[r²SCAN, against HSE06's band edges] CuGaSeS (I212121), P on S's site: defect's deepest level, from the nearer band edge = 0.15 eV, dopant acceptor level above the valence-band top = 0.15 eV
[r²SCAN+rVV10, against HSE06's band edges] 4H-SnS2 (P6_3mc), Ga_Sn: defect's deepest level, from the nearer band edge = 0.82 eV, defect's donor level, below the conduction-band bottom = 1.33 eV, defect's acceptor level, above the valence-band top = 0.82 eV, defect's classical barrier to capture = 0.42 eV, peak energy of the acceptor's emission = 0.95 eV
[a hydrogen-like model (on r²SCAN's band mass)] SrCaZn2As3 (C2/m), interstitial Mg (remark: a hydrogen-like estimate): defect's deepest level, from the nearer band edge = 0.04 eV
[r²SCAN, against HSE06's band edges] BaZn2O3 (Immm), Zn_i: defect's deepest level, from the nearer band edge = 0.34 eV
[r²SCAN, against HSE06's band edges] K3Ca12Bi4Se3Br9 (R32), Na_Ca: defect's deepest level, from the nearer band edge = 0.67 eV, defect's acceptor level, above the valence-band top = 0.67 eV, defect's classical barrier to capture = 0.20 eV, peak energy of the acceptor's emission = 0.63 eV
[r²SCAN, against HSE06's band edges] Bi2Ge3O9 (P6_3/m), Mg_Ge: defect's deepest level, from the nearer band edge = 1.45 eV
[a hydrogen-like model (on r²SCAN+rVV10's band mass)] TeS2 (R-3m), interstitial H (remark: a hydrogen-like estimate): defect's deepest level, from the nearer band edge = 0.00 eV, defect's donor level, below the conduction-band bottom = 0.00 eV